Calculated properties

- YBiOS2 (P4/nmm), at 300 K: r2SCAN+rVV10 κ<sub>L</sub> ∥ a (within one 100 nm grain) 5.4 W/(m·K), single-grain lattice thermal conductivity κ<sub>l</sub> (b axis, 100 nm grain) 5.4 W/(m·K), c-axis lattice thermal conductivity of a single 100 nm grain 0.89 W/(m·K)